Calculated properties

crystal & space group & case & functional & remark & result & lab value \\
\hline
Ag(111)/MgO$_{2}$H$_{2}$(0001) contact & - & - & r2SCAN+rVV10 with HSE06 band edges & this method failed a lab check: a barrier's change between two metals on one substrate & Schottky barrier Φ$_{n}$ 4.80 eV; Schottky barrier Φ$_{p}$ 1.75 eV & - \\
DyHoK$_{2}$O$_{4}$ & P2/m & - & r2SCAN meta-GGA & - & energy spacing of the two uppermost valence bands 0.00 eV & - \\
Cu$_{3}$Zn & I4/mmm & - & r2SCAN meta-GGA & - & hyperbolic bandwidth 0.00 eV; average interband contribution to Im(ε) in the 800–2500 nm range 2.5 & - \\
double perovskite CaMnO$_{6}$Ti$_{2}$ & P4$_{2}$mc & - & r2SCAN with spin–orbit coupling & - & magnetocrystalline anisotropy energy per unit volume 0.13 MJ/m³; MCA energy 0.087 meV per magnetic atom & - \\
C$_{2}$CaSi$_{2}$ & R$\bar{3}$m & - & HSE06 hybrid DFT & - & mean atomic volume 12.6 Å³ per atom & - \\
Au$_{2}$S$_{4}$Sr & I4$_{1}$/a & at 300 K & r2SCAN meta-GGA & - & median heat-carrier MFP 120 nm; median v$_{g}$ (heat carriers) 2.0 km/s; median τ of heat-carrying phonons 53 ps & - \\
Cr$_{3}$NbO$_{24}$P$_{6}$ & R3 & - & HSE06 hybrid DFT & - & calculated direct gap E$_{g}$^dir 0.93 eV & - \\
NiPt$_{2}$ & Pnma & - & r2SCAN meta-GGA & - & plasma frequency 4.38 eV; RMS Fermi velocity 3.41 ×10⁵ m/s; ρλ 10.2 ×10⁻¹⁶ Ω m²; min. plasma freq. 4.19 eV; largest principal plasma frequency 4.64 eV; figure of merit ρλ along the optimal transport axis 9.38 ×10⁻¹⁶ Ω m² & - \\
Ba$_{3}$S$_{5}$Ti & I4/mcm & sulfur vacancy (V$_{\mathrm{S}}$), site 4c at 0 0 0, in the growth that favours it most & r2SCAN+rVV10 with HSE06 band edges & further charges may be stable & defect formation energy at mid-gap 0.01 eV & - \\
BaPt2SnBi & P21/m & (11-2) surface & r2SCAN meta-GGA & - & surface energy σ 0.70 J/m² & - \\
As$_{2}$BaMnO$_{2}$SrZn$_{2}$ & I4mm & +1% biaxial strain in the (001) plane & MACE-MPA-0 (machine-learned potential) & - & ΔE vs. the undeformed cell 1.665 meV per atom; average in-plane stress (tensile positive) 1.391 GPa & - \\
AlGaS$_{3}$ & Cc & +1.5% uniaxial strain along [001] & r2SCAN meta-GGA & - & mean atomic volume 22.1 Å³ per atom & - \\
Pt8CuAg & P4/m & - & EAM (force field) & - & Voigt–Reuss–Hill shear modulus 70.08 GPa; aggregate Young's modulus Y (VRH) 193.6 GPa; frequency of the highest optical mode at Γ in the computed cell 191.4 cm⁻¹; energy relative to the composition-weighted average of Pt$_{4}$Cu and Pt$_{4}$Ag in their I4/m forms 1.087 meV per atom; Poisson's ratio (Hill) 0.381; longitudinal wave velocity of the polycrystalline aggregate 4.301 km/s & - \\
GaLuO$_{3}$ & P6$_{3}$/mmc & - & r2SCAN meta-GGA & - & shear modulus of elasticity 84.1 GPa; modulus of elasticity 220 GPa; Poisson's ratio 0.31; calculated density 8.16 g cm⁻³; bulk modulus under hydrostatic loading 191 GPa; elastic anisotropy index Aᵁ 0.44 & GaLuO3 (phase not stated): density 8.8 g/cm³ \\
Hf3RhNi2Al3 & P-62m & - & HSE06 hybrid DFT & - & formation energy from the elements -0.77 eV/atom & - \\
Eu$_{2}$GeS$_{4}$ & P2$_{1}$ & - & r2SCAN meta-GGA & - & bulk modulus B 38 GPa & - \\
Ca$_{3}$P$_{4}$ & Fdd2 & - & HSE06 with spin–orbit coupling & - & relaxation-time-normalized electrical conductivity of the undoped crystal at 900 K 0.0018 ×10¹⁸ per Ω m s & - \\
BaBiO$_{6}$PbTa & Cm & - & DFT (PBEsol) & - & mean atomic volume 15.3 Å³ per atom & - \\
Te$_{8}$TiZr$_{4}$ & R$\bar{3}$m & - & r2SCAN+rVV10 & - & tellurium 5p occupation number per atom 4.4; centroid of the occupied Te 5p PDOS (E$_{F}$ = 0) -3.35 eV & - \\
Ca2LaSi4 & Immm & - & r2SCAN meta-GGA & - & mean Ca Bader volume 14.9 Å^3; mean La Bader volume 23.1 Å^3; mean Si Bader volume 26.5 Å^3 & - \\
Al$_{2}$GeO$_{5}$ & Cmcm & (100) surface, top layer Al$_{2}$GeO$_{5}$, then Al$_{2}$GeO$_{5}$, from the bulk band edges & HSE06 hybrid DFT & - & surface electron affinity (EA) 1.99 eV & - \\
C$_{10}$H$_{12}$P$_{2}$O$_{4}$ & P$\bar{1}$ & at 0.5 GPa & HSE06+D3 & - & calculated minimum direct band gap 4.800 eV; hole conductivity effective mass (directional harmonic mean) 2.144 mₑ & - \\
CdHg$_{2}$Se$_{5}$Zn$_{2}$ & Imm2 & - & Stillinger-Weber (force field) & - & lowest zone-center optical phonon frequency (negative if imaginary) 41.16 cm⁻¹ & - \\
ErLiSe$_{2}$ & R$\bar{3}$m & - & r2SCAN meta-GGA & - & relative change in cell parameter a (%) for a relative volume change of 1% 0.26; Δc/c$_{0}$ in percent at a ΔV/V$_{0}$ of 1% 0.47 & - \\
Pr$_3$Si$_2$S$_8$Cl & C2/c & - & r2SCAN meta-GGA & 4f levels left out & E_above_hull 0.0 meV per atom; calculated density 3.84 g cm⁻³ & density 3.972 g/cm³ (monoclinic, calculated from X-ray cell) \\
SeSn$_{2}$Te & Pmn2$_{1}$ & - & rev-vdW-DF2 & - & calculated energy band gap 0.29 eV & - \\
AlSi$_{3}$ on an a-HfO$_{2}$ substrate & - & - & r2SCAN meta-GGA & a learned potential made the glass & work function Φ of the detached electrode 4.374 eV; unrelaxed work of adhesion 2.402 J/m² & - \\
Ba2CrPuO6 & Fm-3m & - & r2SCAN+U & - & V$_{zz}$ at the Ba nucleus -0.121 ×10²¹ V/m²; η$_{Q}$(Ba) 0.00; magnitude of the Ba quadrupole coupling constant 0.693 MHz; Ba NQR frequency ν$_{NQR}$ (highest line) 0.346 MHz; V$_{zz}$ at the Cr nucleus -0.021 ×10²¹ V/m²; η$_{Q}$(Cr) 0.00 & - \\
BiOBr/BiTeCl bilayer & - & - & r2SCAN+rVV10 & - & interface binding energy 9.70 meV/Å^2; interlayer spacing 3.337 Å & - \\
C6H3ClN2O4 & P212121 & - & r2SCAN+rVV10 shifted to the HSE06 gap & - & absorption threshold for vertical transitions at α = 1 μm⁻¹ 3.54 eV; calculated excess of the optical onset over the energy gap 0.23 eV; absorption threshold for vertical transitions at α = 10 μm⁻¹ 3.75 eV; direct absorption coefficient at 589 nm 0.00 per μm; photovoltaic efficiency limit of a 0.5 μm film from direct optical transitions 1.1 % & - \\
CuCrO$_{2}$(1$\bar{1}$02) with a XeF$_{2}$(101) overlayer & - & - & r2SCAN+rVV10 with HSE06 band edges & - & VBM of XeF$_{2}$ relative to CuCrO$_{2}$ -0.62 eV; CBM of XeF$_{2}$ relative to CuCrO$_{2}$ -0.01 eV & - \\
InN$_{5}$Sc$_{2}$Y$_{2}$ & I4mm & - & MS1 & - & formation energy from the elements -1.41 eV/atom & - \\